1. HfIr4Sn6 in I-42m: r2SCAN meta-GGA formation energy -0.27 eV/atom
2. Sc2Mo2C3 in C2/m: r2SCAN meta-GGA formation energy -0.53 eV/atom